Computed values

crystal & symmetry & functional & result \\
\hline
Ba3Ag4Sn8 & #12 & r2SCAN & volume of the conventional unit cell 850.2 Å³; number of formula units Z 2; volume per atom 28.34 Å³ \\
Sn2PbSi & #160 & SevenNet-l3i5 (machine-learned potential) & cell volume V (hexagonal axes) 411.0 Å³; number of atoms in the cell 12 \\
Cu2In3 & #139 & r²SCAN+rVV10 & cell volume V (Z = 2) 199.1 Å³ \\
Be & P63/mmc & BLYP & cell volume V 15.84 Å³; number of atoms in the cell 2 \\
NaPd2GaSe4 & #122 & HSE06 & unit cell volume (Z = 4) 917.1 Å³; volume per atom 28.66 Å³ \\
clinopyroxene MnGeO3 & - & HSE06 & unit cell volume 479.6 Å³; number of atoms in the cell 40 \\
Ni3Se2 & #63 & r2SCAN & cell volume 275.0 Å³; number of formula units Z 4 \\
YIn2(BO3)3 & #165 & r2SCAN & unit cell volume (30 atoms) 328.2 Å³ \\
LiMnF4 & P21/c & r²SCAN+U & unit-cell volume 130.9 Å³; number of formula units Z 2 \\
HfTa4NbN6 & #8 & PBE & unit cell volume 263.6 Å³; number of formula units Z 2 \\
Pb3CdSe4 & #12 & PBEsol & volume of the conventional unit cell 429.6 Å³; number of atoms in the cell 16 \\
Lu4O4H3F & #6 & SevenNet-l3i5 (machine-learned potential) & cell volume (Z = 1) 143.9 Å³ \\